## Mg2MnAl3 [Pmna]
DFT (r2SCAN) results
cell volume (12 atoms): 207.4 Å³

## CoRuNi3Si10 [Imm2]
PET-OMat-S (machine-learned potential) results
cell volume (30 atoms): 406.5 Å³
volume per atom: 13.55 Å³

## AlB2P3 [P-6m2]
PBE+D3(BJ) results
cell volume: 184.6 Å³
number of formula units Z: 2

## Mg3N2 [R-3c]
hybrid DFT (HSE06) results
cell volume (hexagonal axes): 357.1 Å³
number of formula units Z: 6

## Mg6SiSn2 [Immm]
DFT-PBEsol results
cell volume (18 atoms): 431.7 Å³

## Mn2MoN3 [Cm]
DFT (r2SCAN) results
cell volume (24 atoms): 294.0 Å³

## Nb3Re2N4 [P63/mmc]
DFT (r2SCAN) results
cell volume (18 atoms): 198.7 Å³

## W3Ru [Pm-3m]
DFT (r2SCAN) results
cell volume: 61.75 Å³
number of formula units Z: 1
volume per atom: 15.44 Å³

## ordered CdSe0.5Te0.5 [R3m]
DFT-PBE results
cell volume (hexagonal axes): 392.3 Å³
number of atoms in the cell: 12

## HfNbCN [Pmma]
PET-MAD-S 1.6 (machine-learned potential) results
cell volume (Z = 2): 91.85 Å³

## Au [Im-3m]
PET-OMat-S (machine-learned potential) results
cell volume: 36.01 Å³
number of atoms in the cell: 2

## Mg4AuBi [Pmc21]
DFT (r2SCAN) results
cell volume: 270.0 Å³
number of formula units Z: 2
volume per atom: 22.50 Å³

## ordered Zr0.25Ti0.75O2 [C222]
rigid-ion Morse (force field) results
cell volume: 291.5 Å³
number of atoms in the cell: 24

## C18H24F12N8NiP2 [P-1]
r2SCAN+rVV10 results
cell volume: 605.8 Å³
number of atoms in the cell: 65
volume per atom: 9.320 Å³

## LiSn2P3 [Cmc21]
DFT (r2SCAN) results
cell volume: 586.3 Å³
number of formula units Z: 4
volume per atom: 24.43 Å³

## YMgAl4 [F-43m]
DFT (r2SCAN) results
cell volume: 465.5 Å³
number of atoms in the cell: 24

## Li2Si7As6 [C2/m]
r2SCAN+rVV10 results
cell volume: 1298 Å³
number of atoms in the cell: 60

## Li2Ba3Zr(PO4)4 [P3]
DFT (r2SCAN) results
cell volume: 373.4 Å³
number of atoms in the cell: 26
volume per atom: 14.36 Å³

## GaInO3 [R3c]
DFT (r2SCAN) results
cell volume (hexagonal axes): 331.8 Å³
number of atoms in the cell: 30

## Nb4GeC2Sb [P-6m2]
optB88-vdW results
cell volume: 122.3 Å³
number of formula units Z: 1

## Th2AsO3 [C2/m]
DFT (r2SCAN) results
cell volume: 405.6 Å³
number of atoms in the cell: 24
volume per atom: 16.90 Å³

## wurtzite ZnS [P63mc]
HSE06+D3 results
cell volume (Z = 2): 77.00 Å³

## C8H8Cl4 [P21/c]
r2SCAN+rVV10+SOC results
cell volume: 471.8 Å³
number of formula units Z: 2
volume per atom: 11.80 Å³

## Hf2Cu2GeSiBiSb [I212121]
PET-OMat-S (machine-learned potential) results
cell volume: 608.3 Å³
number of atoms in the cell: 32
volume per atom: 19.01 Å³

## SrMgAg2In2 [P-3m1]
PET-MAD-S 1.6 (machine-learned potential) results
cell volume: 147.5 Å³
number of formula units Z: 1
volume per atom: 24.59 Å³

## Ba7Cu3Nb4O21 [R3]
DFT (r2SCAN) results
cell volume (hexagonal axes): 1408 Å³
number of formula units Z: 3

## Cs2KRbTe6 [Cm]
hybrid DFT (HSE06) results
cell volume (20 atoms): 882.1 Å³
volume per atom: 44.10 Å³

## CsVSe3 [C2221]
r2SCAN+rVV10 results
cell volume: 557.8 Å³
number of formula units Z: 4
volume per atom: 27.89 Å³

## Pb5Se3Te2 [Immm]
DFT-PBEsol results
cell volume: 608.2 Å³
number of atoms in the cell: 20

## C15 TaCo2
DFT (r2SCAN) results
cell volume: 308.2 Å³
number of formula units Z: 8

## cinnabar (HgS) [P3121]
r2SCAN+rVV10 results
cell volume: 142.9 Å³
number of formula units Z: 3

## TaMoRu4Rh2 [P4/mmm]
DFT (r2SCAN) results
cell volume: 113.9 Å³
number of atoms in the cell: 8
volume per atom: 14.24 Å³